Simulation summary

## CuC2N8·H2O in C2/c
r²SCAN results
electron mass (at 2° from c): 9.8 m_e
electron mass (along b): 29 m_e

## BaCu2Sn2 in I4/mmm, No. 139
r²SCAN results
resistivity times mean free path along worst axis: 15.6 ×10⁻¹⁶ Ω m²

## Ag4Cu in Cmcm, No. 63, (100)-oriented surface, t_film = 4.0 Å
MACE-MPA-0 (machine-learned potential) results
surface energy: 0.84 J/m2

## SnO2 in P-3m1, No. 164, 2D form, number of layers: 2
optB88-vdW results
cleavage energy: 0.48 J/m2

## Zr2Pd9Zn in P4/mmm, No. 123
r²SCAN results
field gradient Vzz (Zr): -0.03 ×10²¹ V/m²
field gradient Vzz (Zn): 0.48 ×10²¹ V/m²
field gradient's asymmetry (Zn): 0.00
quadrupole coupling size (Zn): 1.43 MHz
highest NQR line (Zn): 0.428 MHz

## BaSb2F12 in P-1, No. 2, conduction electrons
HSE06 with spin–orbit coupling results
Seebeck coefficient at 300 K (doping 1e+18 per cm³): -458 μV/K
Seebeck coefficient at 300 K (doping 1e+19 per cm³): -263 μV/K
Seebeck coefficient at 300 K (doping 1e+20 per cm³): -99 μV/K

## NiIrP in F-43m, No. 216
r²SCAN results
interband ε2 (0.5 eV): 44
interband ε2 (0.75 eV): 38
interband ε2 (1 eV): 32
interband ε2 (1.25 eV): 24
interband ε2 (1.5 eV): 22
interband ε2 (2 eV): 15

## Co8Cu in I4/mmm, No. 139
PBEsol results
density of states within about 0.4 eV of the Fermi level: 1.078 states/eV per atom
spin polarisation near the Fermi level: -59.05 %
largest spin moment on one atom: 1.621 μB

## RbWCl6 in C2/c
r²SCAN results
remark: the magnetic order is undecided
largest atomic moment: 0.59 μB
magnetisation: 0.05 T
lead of parallel spins over the best other order: 0.0 meV per magnetic atom

## Ag2Ni2F7 in Fd-3m, No. 227
r²SCAN+U results
remark: metallic, and in good metals electrons carry most of the heat
bulk over shear modulus: 3.36
longitudinal sound speed: 5.06 km/s
transverse sound speed: 2.33 km/s
mean sound speed: 2.63 km/s
Debye temperature: 338 K
minimum lattice thermal conductivity: 1.0 W/(m K)

## Fe2Pd7 in Fmmm, No. 69, ferromagnetic (110) planes stacked antiferromagnetically
r²SCAN results
remark: doubtful: it includes the strain energy of another functional's geometry
energy relative to the ferromagnetic start: 81.71 meV per Fe atom

## glassy WO3-doped In2O3 (21.4 mol% WO3)
r²SCAN+rVV10 results
remark: a learned potential made the glass
mean Born charge (In): 3.33 e
mean Born charge (O): -2.15 e
mean Born charge (W): 5.52 e

## CuPdF4 in Pnc2, No. 30
r²SCAN+U results
mean Bader basin volume (Cu): 8.8 Å³
mean Bader basin volume (Pd): 14.9 Å³
mean Bader basin volume (F): 12.8 Å³

## R-Nb2O5
r²SCAN results
energy above hull: 8 meV/atom
cohesive energy: 6.75 eV/atom
density: 4.50 g/cm³
measured: Nb2O5 (phase not stated): cohesive energy = 6.85 eV per atom (atomization enthalpy at 298 K, from measured heats, thermochemical cycle), density = 4.7 g/cm³

## CdSiAsP in Cc, No. 9, phosphorus-on-arsenic antisite defect (P_As), growth conditions most conducive to defect formation
r²SCAN with HSE06 band edges results
formation energy with Fermi level in mid gap: 0.03 eV

## BaMg2Se3 in Immm, No. 71, at a temperature of 300 K
r²SCAN+rVV10 results
lattice thermal conductivity (a): 2.2 W/(m K)
lattice thermal conductivity (b): 3.1 W/(m K)
lattice thermal conductivity (c): 1.7 W/(m K)

## BaAg2As2 in I4/mmm, No. 139, at 4 GPa
r²SCAN results
change in volume: -5.399 %

## Eu2CdTl in Fm-3m, No. 225
r²SCAN results
mean Bader charge (Eu): 1.16 e
mean Bader charge (Cd): -0.97 e
mean Bader charge (Tl): -1.36 e

## Nb3GeC in Cmcm, No. 63
r²SCAN results
permittivity at 633 nm (ε1): 0.57
permittivity at 633 nm (ε2): 24

## melt-quenched amorphous Fe64Co18B10P8
r²SCAN results
remark: a learned potential made the glass
density: 7.49 g/cm³

## Cu2ZnSiS4 in Pmn2_1, No. 31, +2.25% uniaxial strain parallel to [001]
PET-MAD-S 1.6 (machine-learned potential) results
energy relative to the unstrained cell: 3.961 meV/atom
uniaxial stress, positive in tension: 3.127 GPa

## Co3Cu in R-3m, No. 166
r²SCAN results
mean Bader basin volume (Co): 10.9 Å³
mean Bader basin volume (Cu): 11.1 Å³

## Fe(SeO4)Cl in P4/nmm
r²SCAN+U results
computed least direct gap: 2.47 eV

## MgTiNb in P4/nmm, No. 129
r²SCAN results
formation energy: 0.05 eV/atom